First-principles data

* Cu$_2$SiS$_3$ (010)/Cu$_2$O (110) heterostructure: r²SCAN+rVV10 with HSE06 band edges valence band offset of Cu$_2$SiS$_3$ with respect to Cu$_2$O -0.0113 eV, conduction band offset of Cu$_2$SiS$_3$ with respect to Cu$_2$O 0.543 eV
* ZrOS (110)/MoSe$_2$ (0001) heterostructure: r²SCAN+rVV10 with HSE06 band edges valence band offset of ZrOS with respect to MoSe$_2$ -1.46 eV, conduction band offset of ZrOS with respect to MoSe$_2$ 0.618 eV